DFT results

formula & symmetry & theory & remark & result \\
\hline
B2 MoTa & - & MACE-MPA-0 (machine-learned potential) & - & unit-cell volume 33.77 Å³; number of atoms in the cell 2; volume per atom 16.88 Å³ \\
VPO₅H & C2/c & r2SCAN+U & - & cell volume V (32 atoms) 327.7 Å³; volume per atom 10.24 Å³ \\
CoAg₃ & I4/mmm & DFT (PBEsol) & not the ground state & conventional cell volume (8 atoms) 122.2 Å³ \\
Y2Au4AlSi3 & P-4m2 & r2SCAN meta-GGA & - & conventional cell volume (10 atoms) 185.8 Å³ \\
NaCl-type hafnium carbide & - & optB86b-vdW & - & cell volume V (Z = 4) 99.29 Å³ \\
Sn₂U & Cmmm & PET-OMat-S (machine-learned potential) & - & volume of the unit cell 304.4 Å³; number of atoms in the cell 12 \\
BaV₂O₆·H₂O & P2₁2₁2₁ & vdW-DF2 & - & cell volume V 700.3 Å³; number of atoms in the cell 48 \\
GaAgSeTe & P4mm & r2SCAN meta-GGA & - & cell volume (4 atoms) 94.88 Å³ \\